Calculated properties

Task: estimate the r2SCAN result for Ti2PtSi2 (Immm).
Answer: ΔE_hull 83 meV atom⁻¹, atomization energy per atom 5.75 eV per atom, DOS(EF) 0.65 per eV per atom, bare electronic specific heat coefficient γ 7.70 mJ/(mol K²), theoretical density 7.71 g/cm^3 and spin-orbit-corrected formation energy per atom -0.873 eV per atom